Calculated properties

[r²SCAN] MgSc3SnZr3 (Pm, #6): volume of the unit cell (Z = 1) = 182.1 Å³
[SevenNet-l3i5 (machine-learned potential)] FH2Na3 (I4/mmm, #139): volume of the unit cell = 165.9 Å³, number of atoms in the cell = 12, volume per atom = 13.83 Å³
[r²SCAN+rVV10] C18H10Cl2N2O4 (P21/c, #14): volume of the unit cell (72 atoms) = 707.8 Å³, volume per atom = 9.831 Å³
[HISS] Ti4C3O (Cmmm): volume of the unit cell = 156.1 Å³, number of formula units Z = 2
[GGA-PBEsol] CNbTeZr2 (Cmcm, #63): volume of the unit cell (Z = 4) = 352.6 Å³
[GGA-PBEsol] CaCuOS (P4/nmm, #129): volume of the unit cell (Z = 2) = 140.6 Å³
[r²SCAN+rVV10] Ca3Sb4Sr2 (P21/c, #14): volume of the unit cell = 572.0 Å³, number of atoms in the cell = 18
[HSE06] Bi2CuNaO2Se2 (P-4m2, #115): volume of the unit cell = 147.8 Å³, number of atoms in the cell = 8, volume per atom = 18.47 Å³